Calculated properties

According to r2SCAN + SOC, MnAg2Au [I4/mmm] has an orbital moments (spins along a, Ag) of 0.004 μB and an orbital moments (spins along a, Au) of 0.023 μB.

According to r2SCAN + SOC, TiNi2Pd3 [Cmmm] has an orbital moments (spins along a, Ti) of -0.003 μB.

At the r2SCAN + SOC level, Nb6MnIn [Pm-3] shows an orbital moments (spins along a, Nb) of -0.012 μB and an orbital moments (spins along a, Mn) of -0.004 μB.

At the r2SCAN + SOC level, FeNi2Zn [I4/mmm] shows an orbital moments (spins along c, Ni) of 0.038 μB and an orbital moments (spins along a, Ni) of 0.033 μB.

At the r2SCAN + SOC level, Hf2MoCo [Fm-3m] shows an orbital moments (spins along [1 1 −1], Co) of 0.049 μB and an orbital moments (spins along [1 −1 0], Co) of 0.053 μB.

According to r2SCAN + SOC, VFeCoRh [I-4m2] has an orbital moments (spins along c, V) of -0.017 μB and an orbital moments (spins along c, Co) of 0.074 μB.

At the r2SCAN + SOC level, MgCo2NiC [P4/mmm] shows an orbital moments (spins along a, Co) of 0.050 μB.

At the r2SCAN + SOC level, TiMnCu4Al2 [P4/mmm] shows an orbital moments (spins along c, Ti) of 0.000 μB and an orbital moments (spins along a, Ti) of -0.003 μB.

At the r2SCAN + SOC level, FrCr(CO3)2 [R-3] shows an orbital moments (spins along c, Cr) of -0.027 μB and an orbital moments (spins along a, Cr) of -0.027 μB.

At the r2SCAN + SOC level, BaLaMnSe3 [Cmcm] shows an orbital moments (spins along b, La) of -0.010 μB.

According to r2SCAN + SOC, Zr6MnAu2 [P-62m] has an orbital moments (spins along c, Au) of 0.007 μB and an orbital moments (spins along a, Au) of 0.005 μB.

At the r2SCAN + SOC level, ZrMnNiAl5 [I4mm] shows an orbital moments (spins along c, Ni) of 0.013 μB and an orbital moments (spins along a, Ni) of 0.017 μB.

According to r2SCAN + SOC, Hf4FeP [P4/mcc] has an orbital moments (spins along c, Fe) of 0.061 μB.

At the r2SCAN + SOC level, NbCrIr2 [P4/mmm] shows an orbital moments (spins along b, Cr) of 0.042 μB.

According to r2SCAN + SOC, Fe3Co [P2/m] has an orbital moments (spins along b, Co) of 0.070 μB.

According to r2SCAN + SOC, Ni2Pd3Pt2 [C2/m] has an orbital moments (spins along b, Pt) of 0.111 μB.

According to r2SCAN + SOC, NiPdPtZn [I-4m2] has an orbital moments (spins along c, Ni) of 0.067 μB and an orbital moments (spins along a, Pt) of 0.064 μB.

According to r2SCAN + SOC, CrFe2 [P-3m1] has an orbital moments (spins along c, Cr) of -0.022 μB and an orbital moments (spins along a, Cr) of -0.003 μB.

According to r2SCAN + SOC, high-temperature clinopyroxene LiCrSi2O6 has an orbital moments (spins along b, Cr) of -0.026 μB.

According to r2SCAN + SOC, HfFeCo2 [R-3m] has an orbital moments (spins along c, Co) of 0.093 μB and an orbital moments (spins along a, Co) of 0.090 μB.

At the r2SCAN + SOC level, MgCoSb [P4/nmm] shows an orbital moments (spins along c, Co) of 0.058 μB.

According to r2SCAN + SOC, TiCoPd2 [P4/mmm] has an orbital moments (spins along c, Co) of 0.063 μB, an orbital moments (spins along c, Pd) of 0.008 μB, an orbital moments (spins along a, Ti) of -0.008 μB and an orbital moments (spins along a, Co) of 0.061 μB.

According to r2SCAN + SOC, TaVFe2 [P4/mmm] has an orbital moments (spins along c, Ta) of -0.013 μB, an orbital moments (spins along c, Fe) of 0.060 μB, an orbital moments (spins along a, V) of -0.030 μB and an orbital moments (spins along a, Fe) of 0.059 μB.

According to r2SCAN + SOC, CoNiPd [I4mm] has an orbital moments (spins along c, Co) of 0.095 μB, an orbital moments (spins along c, Ni) of 0.056 μB, an orbital moments (spins along a, Co) of 0.078 μB and an orbital moments (spins along a, Ni) of 0.047 μB.